Computed values

r2SCAN predicts that AlCaSr in #12 has a modulus of elasticity in shear of 13.7 GPa, a modulus of elasticity in tension of 34.2 GPa, a Poisson's ratio of 0.25, a mass density of 2.24 g/cm³, an inverse volume compressibility of 22.5 GPa and an elastic anisotropy index Aᵁ of 0.69.
r2SCAN predicts that Au2Rh3Zr in #164 has a modulus of elasticity in shear of 45 GPa and a modulus of elasticity in tension of 125 GPa.
r2SCAN+rVV10 predicts that Zn4MgTe5 in #156 has a modulus of elasticity in shear of 21 GPa and a modulus of elasticity in tension of 55 GPa.